Task: estimate the HSE06 hybrid DFT result for SnS2O6F2 [#14].
Answer: calculated smallest direct band-gap energy E_g,dir 5.80 eV, calculated E_g^SOC 5.57 eV and calculated E_g^dir (with SOC) 5.72 eV

Q: What does HSE06 hybrid DFT give for VSbO4 [#60]?
A: The calculated smallest direct band-gap energy E_g,dir is 3.17 eV and the calculated E_g^SOC is 3.14 eV.

Q: What does HSE06 hybrid DFT give for K3Mn2SnCl9 [#164]?
A: The calculated smallest direct band-gap energy E_g,dir is 4.00 eV and the calculated E_g^SOC is 3.76 eV.

Q: What does HSE06 hybrid DFT give for Rb3AmV2O8 [#164]?
A: The calculated smallest direct band-gap energy E_g,dir is 3.21 eV.

Task: estimate the r2SCAN+U result for FePaV2O8 [#8].
Answer: calculated smallest direct band-gap energy E_g,dir 0.78 eV and calculated E_g^SOC 0.65 eV

Q: What does HSE06 hybrid DFT give for CsScVBr6 [#149]?
A: The calculated smallest direct band-gap energy E_g,dir is 3.29 eV.

Task: estimate the HSE06 hybrid DFT result for Ag5AuF8 [#82].
Answer: calculated smallest direct band-gap energy E_g,dir 1.69 eV, calculated E_g^SOC 1.74 eV and calculated E_g^dir (with SOC) 1.74 eV

Task: estimate the HSE06 hybrid DFT result for Sr3Zn3Te2O12 [#230].
Answer: calculated smallest direct band-gap energy E_g,dir 4.14 eV

Q: What does GW (G₀W₀@r2SCAN) give for Sc6TeO12 [#148]?
A: The calculated smallest direct band-gap energy E_g,dir is 5.99 eV, the renormalisation factor Z at the valence-band maximum is 0.77, the Z(CBM) is 0.81, the calculated E_g^SOC is 5.99 eV and the calculated E_g^dir (with SOC) is 5.99 eV.

Task: estimate the an optimally tuned hybrid with spin-orbit coupling result for rock-salt BaO [Fm-3m] (on the r2SCAN structure).
Answer: calculated smallest direct band-gap energy E_g,dir 3.97 eV
Measurements on it find a smallest direct gap of 3.98 eV (NaCl type, single crystal, 2 K, direct gap at X point).

Task: estimate the HSE06 hybrid DFT result for Rb2Li2ThTe4 [#12].
Answer: calculated smallest direct band-gap energy E_g,dir 2.06 eV, calculated E_g^SOC 1.84 eV and calculated E_g^dir (with SOC) 1.84 eV

Q: What does B3LYP give for spinel ZnCr2Se4?
A: The calculated smallest direct band-gap energy E_g,dir is 1.71 eV.
Experiment gives ZnCr2Se4 (Fd-3m) an optical gap of 1.28 eV (spinel, optical measurement).

Q: What does HSE06 hybrid DFT give for SmTiO2N [#31] (remark: 4f levels left out)?
A: The calculated smallest direct band-gap energy E_g,dir is 2.82 eV.

Q: What does HSE06 hybrid DFT give for Pb8O5(PO4)2 [#12]?
A: The calculated smallest direct band-gap energy E_g,dir is 3.26 eV, the calculated E_g^SOC is 2.88 eV and the calculated E_g^dir (with SOC) is 3.10 eV.

Task: estimate the HSE06 hybrid DFT result for C4H10Cl4O2W [#9].
Answer: calculated smallest direct band-gap energy E_g,dir 1.60 eV

Task: estimate the HSE06 hybrid DFT result for KSeO2F [#11].
Answer: calculated smallest direct band-gap energy E_g,dir 4.90 eV and calculated E_g^SOC 4.88 eV

Task: estimate the r2SCAN+U+rVV10 result for Fe7Sb10O18Br8 [#2].
Answer: calculated smallest direct band-gap energy E_g,dir 2.24 eV and calculated E_g^SOC 2.22 eV

Q: What does HSE06 hybrid DFT give for Pb2CdPuO6 [#12]?
A: The calculated smallest direct band-gap energy E_g,dir is 2.49 eV.

Q: What does HSE06 hybrid DFT give for BeZr6Cl12 [#148]?
A: The calculated smallest direct band-gap energy E_g,dir is 1.80 eV.

Task: estimate the HSE06 hybrid DFT result for KTl2Sn2Br7 [Imm2].
Answer: calculated smallest direct band-gap energy E_g,dir 2.26 eV, calculated E_g^SOC 2.06 eV and calculated E_g^dir (with SOC) 2.06 eV

Q: What does HSE06 hybrid DFT give for Cd2SeS [#122]?
A: The calculated smallest direct band-gap energy E_g,dir is 1.79 eV and the calculated E_g^SOC is 1.73 eV.

Q: What does HSE06 hybrid DFT give for C32H22Cl2N2O4Pd [#2]?
A: The calculated smallest direct band-gap energy E_g,dir is 2.96 eV and the calculated E_g^SOC is 2.85 eV.

Task: estimate the r2SCAN+U result for Ba2NiHfO6 [#164].
Answer: calculated smallest direct band-gap energy E_g,dir 2.08 eV

Q: What does r2SCAN+rVV10 give for C14H10FNO2 [P-1]?
A: The calculated smallest direct band-gap energy E_g,dir is 2.49 eV.

Task: estimate the HSE06 hybrid DFT result for Fr4TlBr5 [I4].
Answer: calculated smallest direct band-gap energy E_g,dir 4.77 eV, calculated E_g^SOC 4.41 eV and calculated E_g^dir (with SOC) 4.41 eV

Q: What does r2SCAN meta-GGA give for LiAcSiO4 [Pnma]?
A: The calculated smallest direct band-gap energy E_g,dir is 5.64 eV and the calculated E_g^SOC is 5.57 eV.

Task: estimate the HSE06 hybrid DFT result for HgZnTe2 [#122].
Answer: calculated smallest direct band-gap energy E_g,dir 0.96 eV, calculated E_g^SOC 0.66 eV, ρ 6.78 g cm⁻³ and signed distance to the hull of all other phases (positive above) 4 meV atom⁻¹

Task: estimate the HSE06 hybrid DFT result for VMoTe2Cl2 [#156].
Answer: calculated smallest direct band-gap energy E_g,dir 1.51 eV and calculated E_g^SOC 1.37 eV

Task: estimate the HSE06 hybrid DFT result for PbAu3O6 [#148].
Answer: calculated smallest direct band-gap energy E_g,dir 1.52 eV

Task: estimate the HSE06 hybrid DFT result for α-AgSO4 [#15].
Answer: calculated smallest direct band-gap energy E_g,dir 1.96 eV

Q: What does r2SCAN meta-GGA give for GaRuF6 [#148]?
A: The calculated smallest direct band-gap energy E_g,dir is 0.93 eV.

Task: estimate the HSE06 hybrid DFT result for Rb6OTe2 [P-3m1].
Answer: calculated smallest direct band-gap energy E_g,dir 2.53 eV, calculated E_g^SOC 2.36 eV and calculated E_g^dir (with SOC) 2.36 eV